Computed values

## Sr2Ca3Mg4 (space group P-3m1)
r²SCAN results
hyperbolic window width: 0.00 eV
⟨ε_2^inter⟩ (800–2500 nm): 22

## tetragonal TiCoPt₂ (space group I4/mmm)
r²SCAN results
hyperbolic window width: 0.06 eV
⟨ε_2^inter⟩ (800–2500 nm): 18

## tetragonal Y₂Pt₃AgSi₄ (space group P4̄m2)
r²SCAN results
hyperbolic window width: 0.00 eV
⟨ε_2^inter⟩ (800–2500 nm): 24

## orthorhombic SrYPt₁₀ (space group Pmmm)
r²SCAN results
hyperbolic window width: 0.00 eV
⟨ε_2^inter⟩ (800–2500 nm): 49

## hexagonal Zr₅Bi₃S (space group P6₃/mcm)
r²SCAN results
hyperbolic window width: 0.00 eV
⟨ε_2^inter⟩ (800–2500 nm): 41

## HoPt2In (space group P63/mmc)
r²SCAN results
hyperbolic window width: 0.00 eV
⟨ε_2^inter⟩ (800–2500 nm): 37

## Y2IrCu3Ga4 (space group P-4m2)
r²SCAN results
hyperbolic window width: 0.00 eV
⟨ε_2^inter⟩ (800–2500 nm): 43

## tetragonal Nb₁₄ZnSn (space group P4/mmm)
r²SCAN results
hyperbolic window width: 0.00 eV
⟨ε_2^inter⟩ (800–2500 nm): 53

## orthorhombic Sr₂InSi₂ (space group Cmmm)
r²SCAN results
hyperbolic window width: 0.00 eV
⟨ε_2^inter⟩ (800–2500 nm): 12

## rhombohedral Sr₃Zn₂Al₇ (space group R3̄m)
r²SCAN results
hyperbolic window width: 0.00 eV
⟨ε_2^inter⟩ (800–2500 nm): 45

## YCuAg (space group P21/c)
r²SCAN results
hyperbolic window width: 0.00 eV
⟨ε_2^inter⟩ (800–2500 nm): 45

## monoclinic SrMg₃Ga (space group P2₁/m)
r²SCAN results
hyperbolic window width: 0.00 eV
⟨ε_2^inter⟩ (800–2500 nm): 37

## monoclinic CaY₂Cu₄Ga₂ (space group C2/m)
r²SCAN results
hyperbolic window width: 0.00 eV
⟨ε_2^inter⟩ (800–2500 nm): 43

## AgZn6Ga2 (space group Immm)
r²SCAN results
hyperbolic window width: 0.00 eV
⟨ε_2^inter⟩ (800–2500 nm): 45

## tetragonal Ni₃Si (space group I4/mmm)
r²SCAN results
hyperbolic window width: 0.00 eV
⟨ε_2^inter⟩ (800–2500 nm): 47

## In3Sn2 (space group R-3m)
r²SCAN results
hyperbolic window width: 0.00 eV
⟨ε_2^inter⟩ (800–2500 nm): 64